DFT results

BaMgZnSe3 in Cmcm was studied in r²SCAN+U, scaled to measurement, where its Mn²⁺ luminescence energy from r2SCAN+U equals 1.87 eV.

Pd₉PtAu₂ in P4/mmm was studied in r²SCAN, where its Curie temperature (Tc) equals 219 K, its T_MFA equals 323 K, its θ_CW equals 283 K and its magnon bandwidth W equals 681 meV.

B2 HfCo in Pm-3m (partner: MgO(001), face: (0 0 1)) was studied in r²SCAN+rVV10, where its work of adhesion W_ad on MgO(001) (r2SCAN+rVV10) equals 2.35 J/m².

BaSnSiS₄ in P2₁/m was studied in r²SCAN+rVV10, where its energy separation between the two highest valence bands equals 0.35 eV.

Within r²SCAN, ordered CdS₀.₂₅Se₀.₅Te₀.₂₅ in R3m is found to have a lattice parameter a of 4.364 Å, a c-axis length of 42.84 Å, a ρ_calc of 5.410 g/cm³ and an average nearest-neighbour interatomic distance of 2.638 Å.

Within r²SCAN, Zr2Se in P4/nmm is found to have a N(E_F) of 0.48 per eV per atom.

Within r²SCAN+U on a learned potential's paths, V_Al migration in AlWO₄ in Cmmm (ion charge: 3, path: the easiest) is found to have a migration energy ΔE_m of 2.01 eV.

I₂Br in C2 was studied in r²SCAN+D3(BJ), where its volume per atom equals 40.6 Å³ per atom.

KCs₂P in Fm3̄m was studied in LDA (remark: doubtful: it includes the strain energy of another functional's geometry), where its ΔE_f equals -0.29 eV per atom.

ZnCrPa₂O₈ in C2/m was studied in r²SCAN, where its electron band mass equals 11.00 m_e.

Within HSE06, Ag₂Mn₃V₃O₁₂ in C2/c is found to have a computed min. direct gap of 1.22 eV.

HfGe₂ in Cmcm (+1% uniaxial deformation along [001]) was studied in r²SCAN, where its min. optical phonon freq. at Γ (imag. as negative) equals 70.99 1/cm.

Zn5Al3 in Cmmm was studied in r²SCAN, where its mean Zn Bader volume equals 16.1 Å^3 and its mean Al Bader volume equals 13.5 Å^3.

Within r²SCAN+U, BaSnVF₆ in P1 is found to have a main component V_zz of the EFG tensor at Ba of -5.36 ×10²¹ V/m², an EFG asymmetry (Ba) of 0.28, a modulus of the barium nuclear quadrupole coupling e²Qq/h of 30.6 MHz, a highest zero-field quadrupole resonance frequency of the Ba nuclei of 15.5 MHz, a main component V_zz of the EFG tensor at Sn of -17.4 ×10²¹ V/m² and an EFG asymmetry (Sn) of 0.42.

YFe5B2 in Immm was studied in r²SCAN, where its Y 4d PDOS at E_F (states/eV/Y atom) equals 0.34, its Fe 3d PDOS at E_F (states/eV/Fe atom) equals 0.39 and its B 2p PDOS at E_F (states/eV/B atom) equals 0.20.

a (101̄4)-oriented Mn₃C₂ surface in R3̄c was studied in r²SCAN, where its E_surf equals 2.07 J/m².

non-crystalline B₀.₃₈C₀.₆₂ (3.042 g/cm3) was studied in r²SCAN+rVV10 (remark: a learned potential made the glass; the glass is under strong stress; this method failed its lab check; its conductivities tend to be low), where its Allen–Feldman thermal conductivity κ_AF at T = 100 K equals 0.459 W m-1 K-1, its Allen–Feldman thermal conductivity κ_AF at T = 150 K equals 0.901 W m-1 K-1, its Allen–Feldman thermal conductivity κ_AF at T = 200 K equals 1.35 W m-1 K-1, its Allen–Feldman thermal conductivity κ_AF at T = 250 K equals 1.76 W m-1 K-1, its Allen–Feldman thermal conductivity κ_AF at T = 400 K equals 2.59 W m-1 K-1 and its Allen–Feldman thermal conductivity κ_AF at T = 500 K equals 2.91 W m-1 K-1.

Within r²SCAN, W₃Si₂ in P4/mbm (-2% (001) biaxial strain) is found to have a DOS near E_F (about ±0.2 eV) of 0.468 states/eV per atom and an avg. in-plane stress (+ = tension) of -7.218 GPa.

Mg2LaPd2 in I4/mmm was studied in PBEsol, where its bulk modulus B_0 equals 76 GPa.

K₅H₃F₂ in C2/m was studied in r²SCAN + spin-orbit coupling, where its spin splitting of the valence band equals 0.00 meV, its spin-splitting parameter α of the valence band equals 0.00 eV Å, its magnitude of the conduction-band spin splitting equals 0.00 meV and its conduction band spin splitting parameter α_c equals 0.00 eV Å.

Within r²SCAN+U, Cs₂NpI₄Cl₂ in C2/m is found to have a modulus of the iodine nuclear quadrupole coupling e²Qq/h of 300 MHz, a highest zero-field quadrupole resonance frequency of the I nuclei of 87.6 MHz, a main component V_zz of the EFG tensor at Cl of 4.72 ×10²¹ V/m², an EFG asymmetry (Cl) of 0.44, a modulus of the chlorine nuclear quadrupole coupling e²Qq/h of 9.31 MHz and a highest zero-field quadrupole resonance frequency of the Cl nuclei of 4.81 MHz.

Tl₂TiI₂Cl₄ in I4/mmm was studied in r²SCAN+rVV10 shifted to the HSE06 gap, where its computed excess of the optical onset over the energy gap equals 0.40 eV, its E_onset (direct absorption, α = 10/μm) equals 2.54 eV, its α_dir(589 nm) equals 0.062 per μm and its ideal PCE at 0.5 μm absorber thickness (direct transitions only) equals 14.2 %.

Ba2Zr7O16 in R-3 was studied in r²SCAN, where its conduction-band Fröhlich electron–phonon coupling constant equals 4.11, its polaronic binding energy of a conduction electron equals 342 meV, its α_h equals 4.33, its hole polaron stabilization energy equals 361 meV, its polaronic hole mass equals 12 m_e and its average LO phonon energy equals 78 meV.

Within r²SCAN+U, NiSi₂O₅ in Pbcn is found to have a volume per atom of 11.0 Å³ per atom.